First-principles data

| Crystal | Symmetry | System | Functional | μ_p (full-matrix-element calculation) [cm²/Vs] |
|---|---|---|---|---|
| BeCd₂HgTe₄ | P-4m2 | carriers: holes | full matrix elements in PBEsol, on HSE06's bands | 320 |